compound & symmetry & system & method & remark & result \\
\hline
half-Heusler PtTiGe & - & pressurized to 6 GPa & evGW0@r2SCAN & - & calculated band gap 1.42 eV \\
In$_3$CuP$_2$Te$_2$ & P-4m2, No. 115 & - & DFT (PBEsol) & - & lowest q = 0 optical phonon frequency ν$_{opt}$ (minus sign if imaginary) 42.28 cm⁻¹ \\
tetragonal NbPd$_3$(112) deposited on rhombohedral ZnPtF$_6$(01-12) & - & - & r2SCAN+rVV10 & this method failed a lab check: work of separation & W$_{sep}$ 1.35 J/m2 \\
PuPbSr$_2$O$_6$ & P2$_1$/c, No. 14 & - & r2SCAN meta-GGA & - & m$_e$* along b 8.8 mₑ; CB effective mass m$_e$* at 20° from the a* direction 12 mₑ \\